Calculated properties

| Compound | Space group | Method | Result | experimental value |
|---|---|---|---|---|
| Zr5Te4 | I4/m | r2SCAN | bandgap calculated with spin–orbit coupling (SOC) 0.00 eV | - |
| orthorhombic Au2PdTi | No. 59 | r2SCAN | bandgap calculated with spin–orbit coupling (SOC) 0.00 eV | - |
| cubic CaRb4S12U3 | No. 229 | r²SCAN+rVV10 | bandgap calculated with spin–orbit coupling (SOC) 0.30 eV | - |
| orthorhombic FGa11HN11 | No. 31 | HSE06+D3 | bandgap calculated with spin–orbit coupling (SOC) 3.47 eV; theoretical density 5.94 g cm⁻³; energy relative to competing phases 11 meV/atom | - |
| monoclinic BPt4Si | No. 12 | r2SCAN | bandgap calculated with spin–orbit coupling (SOC) 0.00 eV | - |
| orthorhombic Au6InZr | No. 25 | r2SCAN | bandgap calculated with spin–orbit coupling (SOC) 0.00 eV | - |
| tetragonal Ge2In4MgN8Zn | No. 81 | r²SCANh | bandgap calculated with spin–orbit coupling (SOC) 1.62 eV; theoretical density 6.29 g cm⁻³; energy relative to competing phases 38 meV/atom | - |
| triclinic O12Te3W | No. 2 | HSE06 | bandgap calculated with spin–orbit coupling (SOC) 3.52 eV | - |
| Pt2Au3 | R-3m | r2SCAN | bandgap calculated with spin–orbit coupling (SOC) 0.00 eV | - |
| orthorhombic Al5HfPd6 | No. 71 | r2SCAN | bandgap calculated with spin–orbit coupling (SOC) 0.00 eV | - |
| hexagonal HgRbSb | No. 194 | r²SCAN+rVV10 | bandgap calculated with spin–orbit coupling (SOC) 0.23 eV | - |
| cubic Ag2AuIn | No. 216 | r2SCAN | bandgap calculated with spin–orbit coupling (SOC) 0.00 eV | - |
| tetragonal Ba4P2Sb | No. 122 | r²SCAN+rVV10 | bandgap calculated with spin–orbit coupling (SOC) 0.00 eV | - |
| tetragonal Au2CeSi2 | No. 139 | r2SCAN | bandgap calculated with spin–orbit coupling (SOC) 0.00 eV | band gap 0 eV (a metal, no gap) |
| LaPt2B2C | I4/mmm | r2SCAN | bandgap calculated with spin–orbit coupling (SOC) 0.00 eV | band gap 0 eV (LuNi2B2C type, a metal, no gap) |